Simulation summary

| crystal | space group | case | method | volume change [%] |
|---|---|---|---|---|
| Hf2RhCu3 | P4mm | under an applied pressure of 8 GPa | r²SCAN | -4.449 |
| Pb4MgS5 | R-3m | under an applied pressure of 1 GPa | HSE | -1.574 |
| B2PSb | R3m | under an applied pressure of 4 GPa | r²SCAN | -2.899 |
| Sr2CdI6 | P-31m | under an applied pressure of 1.5 GPa | HSE06+D3 | -10.26 |
| V4TiC5 | R-3m | under an applied pressure of 1.5 GPa | r²SCAN | -0.480 |
| Ga4BP5 | R3m | under an applied pressure of 9 GPa | HSE | -7.646 |
| GaAl2P3 | I-4m2 | under an applied pressure of 2 GPa | r²SCAN | -2.088 |
| BaCo2Ge | P6_3/mmc | under an applied pressure of 6 GPa | GGA-PBEsol | -8.645 |
| GeCl3 | R-3 | under an applied pressure of 2 GPa | HSE06+D3 | -18.13 |
| Ir3Co4Rh | P4mm | under an applied pressure of 4.5 GPa | r²SCAN | -1.617 |
| Hf2GaC | R3m | at 4 GPa | r²SCAN | -2.564 |